Calculated properties

## amorphous germanium-silicon-tellurium-selenium (20 at.% Ge, 30 at.% Si, 19 at.% Te and 31 at.% Se)
r²SCAN with HSE06's shift results
remark: a learned potential made the glass
refractive index at a wavelength of 1550 nm: 3.019

## amorphous arsenic-antimony-tellurium (25 at.% As, 32 at.% Sb and 43 at.% Te)
r²SCAN with HSE06's shift results
remark: a learned potential made the glass
refractive index at a wavelength of 1550 nm: 5.145

## amorphous gallium-selenium-sulfur (8 at.% Ga, 62 at.% Se and 30 at.% S)
r²SCAN with HSE06's shift results
remark: a learned potential made the glass
refractive index at a wavelength of 1550 nm: 2.499

## amorphous Sb29Te63Se8
r²SCAN with HSE06's shift results
remark: a learned potential made the glass
refractive index at a wavelength of 1550 nm: 4.816

## amorphous arsenic-selenium (39 at.% As and 61 at.% Se)
r²SCAN with HSE06's shift results
remark: a learned potential made the glass
refractive index at a wavelength of 1550 nm: 2.895

## amorphous Sb22Ge20Se43S15
r²SCAN with HSE06's shift results
remark: a learned potential made the glass
refractive index at a wavelength of 1550 nm: 2.991

## amorphous tin-germanium-arsenic-selenium (15 at.% Sn, 7 at.% Ge, 13 at.% As and 65 at.% Se)
r²SCAN with HSE06's shift results
remark: a learned potential made the glass
refractive index at a wavelength of 1550 nm: 2.870

## amorphous Ge29Ga18Te53
r²SCAN with HSE06's shift results
remark: a learned potential made the glass
refractive index at a wavelength of 1550 nm: 4.061

## amorphous germanium-selenium-sulfur (28 at.% Ge, 38 at.% Se and 34 at.% S)
r²SCAN with HSE06's shift results
remark: a learned potential made the glass
refractive index at a wavelength of 1550 nm: 2.222

## amorphous Sb50As11Se23S16
r²SCAN with HSE06's shift results
remark: a learned potential made the glass
refractive index at a wavelength of 1550 nm: 4.296

## amorphous silicon-selenium (44 at.% Si and 56 at.% Se)
r²SCAN with HSE06's shift results
remark: a learned potential made the glass
refractive index at a wavelength of 1550 nm: 2.333

## amorphous germanium-tellurium-selenium (7 at.% Ge, 24 at.% Te and 69 at.% Se)
r²SCAN with HSE06's shift results
remark: a learned potential made the glass
refractive index at a wavelength of 1550 nm: 3.143

## amorphous silver-antimony-tellurium (8 at.% Ag, 5 at.% Sb and 87 at.% Te)
r²SCAN with HSE06's shift results
remark: a learned potential made the glass
refractive index at a wavelength of 1550 nm: 5.359

## amorphous gallium-tellurium-sulfur (10 at.% Ga, 55 at.% Te and 35 at.% S)
r²SCAN with HSE06's shift results
remark: a learned potential made the glass
refractive index at a wavelength of 1550 nm: 4.046

## amorphous tin-arsenic-tellurium (12 at.% Sn, 23 at.% As and 65 at.% Te)
r²SCAN with HSE06's shift results
remark: a learned potential made the glass
refractive index at a wavelength of 1550 nm: 4.839

## amorphous germanium-antimony-tellurium (22 at.% Ge, 48 at.% Sb and 30 at.% Te)
r²SCAN with HSE06's shift results
remark: a learned potential made the glass
refractive index at a wavelength of 1550 nm: 5.526